First-principles data

Compound & Symmetry & Case & Theory & Formation enthalpy [eV/atom] & measured \\
\hline
Fe8Co2Ga & C2/m & - & DFT (r2SCAN) & -0.09 & - \\
orthorhombic carborundum & I212121, #24 & - & PET-OMAD-S (machine-learned potential) & 0.54 & SiC (phase not stated): formation enthalpy -15 kcal/mol (298 K) \\
trigonal AgInSSe & P3m1, #156 & 3 + 3 superlattice & DFT (r2SCAN) & -0.50 & - \\
rhombohedral AsSiTe3 & R-3, #148 & - & r2SCAN+rVV10 & -0.05 & - \\